First-principles data

manganese gallium oxide (MnGa$_{2}$O$_{4}$) (space group C2/m) was studied in r²SCAN+U, where its energy above the hull (EAH) equals 97 meV atom⁻¹ and its density equals 5.68 g cm⁻³.
Sr2AuN (space group Cmcm) was studied in r²SCAN (remark: may be too low, without LO-TO splitting), where its frequency of the highest phonon mode equals 413 1/cm.
Within r²SCAN, CaAu4Bi (space group F-43m) is found to have a Ca-3d N(E$_{F}$) per eV per Ca atom of 0.20, an Au-5d N(E$_{F}$) per eV per Au atom of 0.074, a Bi-6s N(E$_{F}$) per eV per Bi atom of 0.059 and a Bi-6p N(E$_{F}$) per eV per Bi atom of 0.69.
sodium osmium oxide (NaOsO$_{3}$) (space group Pnma) was studied in B3LYP (remark: in its own antiferromagnetic order), where its net magnetic moment μ equals 0.00 Bohr magnetons per atom.
Within LDA, K$_{6}$F$_{4}$BrCl (space group C2/m) (remark: doubtful: it includes the strain energy of another functional's geometry) is found to have a formation energy per atom of -2.58 eV atom⁻¹.
Experiment gives unstrained CaTiO3 (Pnma) a refractive index of 2.35 (average over directions). Within G0W0+BSE, tetragonal CaTiO$_{3}$ (+0.8% [100] uniaxial strain) is found to have a ground-state direct-exciton binding energy of 0.488 eV and a refractive index at λ = 589 nm from the Bethe–Salpeter equation of 2.439.
Within r²SCAN+U+rVV10, lead manganese tin chloride (Pb$_{2}$MnSnCl$_{8}$) (space group P2/m) is found to have a NN Mn–Cl separation of 2.55 Å, a NN Sn–Cl separation of 2.80 Å and a NN Pb–Cl separation of 2.86 Å.
Within HSE06, elpasolite Cs$_{2}$LiUCl$_{6}$ is found to have a computed direct band gap of 3.18 eV.
Within SOGGA, a substitutional titanium impurity at the hafnium site in hafnium niobium nickel germanide (HfNbNiGe$_{2}$) (space group C2/m) (1 out of 6) is found to have a density of states within about 0.4 eV of the Fermi energy of 0.521 states/eV per atom.
Within r²SCAN shifted to the HSE06 gap, K2Pb(CO3)2 (space group R-3m) is found to have a direct optical absorption onset E$_{onset}$ at 1 μm⁻¹ of 4.85 eV, a computed absorption onset energy minus bandgap of 0.27 eV, a direct optical absorption onset E$_{onset}$ at 10 μm⁻¹ of 4.93 eV, a direct-transition absorption coefficient α(589 nm) of 0.00 per μm and an ideal solar conversion efficiency of a 0.5 micron thick PV cell without phonon-assisted absorption of 0.0 %.
Within r²SCAN, SrLa2Zn2Ga2 (space group R-3m) is found to have a NN Zn–Ga separation of 2.61 Å, a NN La–Zn separation of 3.12 Å and a NN Sr–Ga separation of 3.47 Å.
a (100)-oriented ordered Cd$_{0.6}$Zn$_{0.4}$S$_{0.4}$Te$_{0.6}$ surface (space group Imm2) (8.6 Å thick layer) was studied in HSE06, where its surface formation energy equals 0.25 J/m2.
Within HSE06, PbCo$_{2}$(HPO$_{3}$)$_{3}$ (space group Cm) is found to have a largest magnitude of the magnetisation integrated over one Co-centred atomic sphere of 2.66 μ_B.
Interstitial H in CdInPS (space group R3m) was studied in a hydrogen-like model (on r²SCAN's band mass) (remark: a hydrogen-like estimate), where its defect donor level below the conduction band edge equals 0.01 eV and its deepest defect level measured from the nearest band edge equals 0.01 eV.
NaCl-type CdSe was studied in r²SCAN, where its absolute Raman scattering efficiency of the strongest line equals 0 ×10⁻⁹ per cm per sr and its total Raman efficiency S$_{tot}$ equals 0 ×10⁻⁹ per cm per sr.
lanthanum zinc phosphide (La$_{2}$ZnP$_{4}$) (space group P$\bar{4}$m2) was studied in r²SCAN, where its cell volume per atom equals 21.8 Å3/atom.
Within r²SCAN+rVV10, Pt$_{2}$GeO$_{6}$ (space group C2/m) is found to have a stiffness coefficient c$_{44}$ of 77.6 GPa, a stiffness coefficient c$_{55}$ of 106 GPa, a stiffness coefficient c$_{66}$ of 90.6 GPa, a stiffness coefficient c$_{15}$ of 91.1 GPa, a stiffness coefficient c$_{25}$ of 40.5 GPa and a stiffness coefficient c$_{35}$ of 94.2 GPa.
Electrons in half-Heusler LiZnAs (space group F-43m) was studied in r²SCAN + spin-orbit coupling, where its maximum power factor divided by relaxation time at 300 K equals 6.6 ×10¹⁰ W/(m K² s), its maximum power factor divided by relaxation time at 600 K equals 22 ×10¹⁰ W/(m K² s) and its maximum power factor divided by relaxation time at 900 K equals 53 ×10¹⁰ W/(m K² s).
Within ensemble Monte Carlo (on r²SCAN's valleys corrected by HSE06), lithium titanium nitride (Li$_{2}$TiN$_{2}$) (space group P$\bar{3}$m1) (remark: with imaginary phonons left out) is found to have an electron velocity roll-off from the peak field E$_{p}$ to 2E_p of 13 %, a maximum electron drift velocity of 1.31 10⁷ cm/s, an electric field to reach 90% of the maximum electron drift velocity of 590 kV/cm, a MC-simulated electron mobility μ$_{n}$ along the applied field of 77 cm² V⁻¹ s⁻¹, an electron ⟨E⟩ at 100 kV/cm of 0.048 eV and an average electron transit velocity for the first 50 nm traveled in a 100 kV/cm field of 0.52 10⁷ cm/s.
Within HSE06, Ca$_{2}$SeH$_{2}$ (space group I4/mmm) is found to have a computed electronic band gap of 2.92 eV.
Within PBEsol, intermetallic VPd$_{2}$Pt (space group P4/mmm) is found to have a bulk modulus B$_{0}$ of 233 GPa.
Within PET-OMat-S (machine-learned potential), neutral scandium on the zinc site (site 2 of 3) in scandium zinc silicide (Sc$_{6}$Zn$_{5}$Si) (space group Cmmm) (36 atoms per supercell, pure elements as reference) is found to have an E$_{f}$ of 1.61 eV.
manganese aluminum germanide (Mn$_{3}$Al$_{2}$Ge) (space group Cmmm) was studied in r²SCAN, where its formation energy per atom equals -0.25 eV atom⁻¹.
X1 oxyorthosilicate-type La$_{2}$SiO$_{5}$($\bar{1}$01) covered by Be(0001) was studied in r²SCAN+rVV10 (remark: this method failed its lab check), where its work of interfacial separation per unit area equals 0.88 J/m2, its work of adhesion (capped at twice the metal surface energy) equals 0.88 J/m2 and its θ$_{c}$ equals 124 °.
AuPb$_{2}$/6H-SiC(0001) was studied in r²SCAN, where its energy per unit interface area equals 1.61 J/m2.
Within HSE06, MgMn4Si8O22 (space group P-1) is found to have a largest magnitude of the magnetisation integrated over one Mn-centred atomic sphere of 4.01 μ_B.
AlIn2As3 (space group Cmc21) was studied in HSE06, where its polycrystalline longitudinal sound velocity equals 4.640 km/s, its transverse sound velocity v$_{t}$ of the polycrystalline aggregate equals 2.584 km/s and its Debye temperature (elastic) equals 287.6 K.
monoclinic La2WCrC3 (space group Cm) was studied in r²SCAN, where its n(La 5d) per atom summed over filled states equals 2.2, its n(La 4f) per atom summed over filled states equals 0.2, its mean energy of the filled lanthanum 4f states measured from the Fermi level equals -2.01 eV, its n(W 5d) per atom summed over filled states equals 4.6, its n(Cr 3d) per atom summed over filled states equals 4.9 and its mean energy of the filled chromium 3d states measured from the Fermi level equals -2.40 eV.
CaIrSi3 (space group I4mm) was studied in r²SCAN, where its hyperbolic window width equals 0.00 eV and its average interband contribution to Im(ε) in the 800–2500 nm range equals 44.
Within r²SCAN, Ba3MgNb2O9 (space group P-3m1) is found to have a dE_g/dT due to thermal expansion at 300 K of -0.05 meV/K, a thermal-expansion term of the zero-point band-gap renormalisation of -9 meV and an implicit (lattice dilation) shift of E$_{g}$ at 300 K from its static-lattice value of -18 meV.
Within MACE-MPA-0 (machine-learned potential), ordered BaTe$_{0.2}$Se$_{0.8}$ (space group Immm) (remark: without LO-TO splitting) is found to have a highest-frequency Γ mode without LO–TO splitting of 147 1/cm.
Within r²SCAN, ScPd3Au3 (space group R-3) is found to have a Sc-3d N(E$_{F}$) per eV per Sc atom of 0.67, a Pd-4d N(E$_{F}$) per eV per Pd atom of 0.29 and an Au-5d N(E$_{F}$) per eV per Au atom of 0.11.